DFT results

Calculations on PdNi₃ (I4/mmm) with hybrid DFT (HSE06) yield a unit cell volume (Z = 4) of 199.0 Å³ and a volume per atom of 12.44 Å³. Calculations on HfAuSn (F4̄3m) with PET-OMat-S (machine-learned potential) yield a unit cell volume (Z = 4) of 275.6 Å³ and a volume per atom of 22.97 Å³. With HSE12s, we obtain for YScC (P2/m) a unit cell volume of 122.1 Å³ and a number of formula units Z of 2. With DFT (r2SCAN), we obtain for NaKAuP (Ama2) a unit cell volume (Z = 4) of 402.2 Å³. With DFT (r2SCAN), we obtain for LiLuTl₂ (P4/mmm) a unit cell volume of 93.80 Å³, a number of formula units Z of 1 and a volume per atom of 23.45 Å³. With PET-OMat-S+D3(BJ) (machine-learned potential), we obtain for Zn₂SnGeN₄ (Pc) a unit cell volume of 200.3 Å³, a number of formula units Z of 2 and a volume per atom of 12.52 Å³. With r2SCAN+D3(BJ), we obtain for TiSSe (P6₃mc) a unit cell volume of 124.3 Å³, a number of formula units Z of 2 and a volume per atom of 20.72 Å³. With r2SCAN+rVV10, we obtain for Sb₃S₄ (P2₁/c) a unit cell volume (Z = 8) of 1445 Å³. With hybrid DFT (HSE06), we obtain for α-scandium a unit cell volume (2 atoms) of 50.45 Å³. Calculations on NbAs (I41md) with DFT (PBE) yield a unit cell volume (Z = 4) of 141.8 Å³ and a volume per atom of 17.72 Å³. With DFT (r2SCAN), we obtain for PdSnBi₂ (Cmmm) a unit cell volume of 218.6 Å³, a number of atoms in the cell of 8 and a volume per atom of 27.33 Å³. Calculations on MnCo4Al5 (P4/mmm) with DFT (r2SCAN) yield a unit cell volume (Z = 1) of 117.5 Å³.